Computed values

[PBEsol] CePtBi (F-43m, no. 216): magnetic moment per atom = 0.32 Bohr magnetons per atom
[r2SCAN with HSE06 band edges] BaZrN2 (P4/nmm, no. 129), native N interstitial (remark: further charges may be stable): unpaired electron count at charge +2 = 1, unpaired electron count at charge +1 = 2, unpaired electron count at charge 0 = 1, unpaired electron count at charge -1 = 0.00
[r2SCAN with HSE06 band edges] Li8N2Te (I41md), interstitial N: no-phonon line energy for electron trapping by the defect in charge state +1 = 1.88 eV, E_rel (e⁻ capture at q = +1) = 0.91 eV, average phonon energy for electron capture in charge state +1 = 105 meV, classical barrier for nonradiative electron capture in the +1 charge state = 0.26 eV, peak photon energy emitted if electron capture by the +1 charge state is radiative = 0.97 eV, luminescence band width at 300 K for capture of an electron by the defect with charge +1 = 0.74 eV
[r2SCAN] Ba2IrO4 (I4/mmm, no. 139), isolated Sc impurity (remark: it replaces Ir; with a chemical potential of -0.37 eV for the replaced atom): enthalpy of dissolution of the solute from its elemental form = -8.82 eV
[r2SCAN with HSE06 band edges] BaCu2O2 (I4_1/amd, no. 141), K substituting for Ba, in the growth that favours it most: E_form at the VBM (q = 0) = 0.72 eV, E_form at the VBM (q = -1) = 0.79 eV
[r2SCAN] Pd3Pt4Cu2 (C2/m, no. 12): mean Pd Bader volume = 14.2 Å³, mean Pt Bader volume = 16.5 Å³, mean Cu Bader volume = 10.4 Å³
[r2SCAN] Na4Si2S5 (P-1, no. 2): 3p orbital population per Si atom (occupied states) = 2.3, 3p orbital population per S atom (occupied states) = 4.9, S 3p-band center vs. VBM (occupied states) = -2.00 eV
[PET-MAD-S 1.6 (machine-learned potential)] Fr2Na3I2Br3 (C2/m, no. 12): formation enthalpy = -1.81 eV atom⁻¹
[r2SCAN] Ta4CoAl (P4/mcc, no. 124): resistivity–mean free path product along the worst axis = 18.2 ×10⁻¹⁶ Ω m²
[r2SCAN] Ca2Au17 (R-3m): lightness (L*) = 81, a* (CIELAB colour) = 9, CIELAB b* (+ yellow, − blue) = 14, metric chroma C*_ab = 16
[r2SCAN+rVV10] K3Ag3P2 (R-3m): formation enthalpy = -0.39 eV atom⁻¹
[r2SCAN] LaAsO (P2_1/m, no. 11): 4p orbital population per As atom (occupied states) = 3.4, arsenic 4p band centre (filled states only, Fermi level at zero) = -2.81 eV, 2p orbital population per O atom (occupied states) = 4.7, oxygen 2p band centre (filled states only, Fermi level at zero) = -3.93 eV
[HSE06] Ni3CoO4 (I4/mmm): calculated VBM–CBM gap = 3.96 eV
[r2SCAN] TiNiRhAu (Pmmm, no. 47): real part of the relative permittivity at 633 nm = 11, imaginary part of the dielectric constant at a wavelength of 633 nm = 52
[r2SCAN] Y3RuAg2 (P4/mmm, no. 123): shear elastic modulus = 35.2 GPa, E = 92.7 GPa, Poisson's ratio ν = 0.32, calculated density = 7.24 g/cm^3, bulk modulus = 83.5 GPa, elastic anisotropy index Aᵁ = 0.08
[r2SCAN] Au7Ga (Fm-3m, no. 225): shear elastic modulus = 13.3 GPa, E = 38.8 GPa, Poisson's ratio ν = 0.46, calculated density = 17.3 g/cm^3, bulk modulus = 146 GPa, elastic anisotropy index Aᵁ = 0.63